Calculated properties

compound; space group; functional; unit cell volume [Å³]; number of formula units Z
TaTe4; P4/mcc; DFT-r2SCAN; 301.6; 2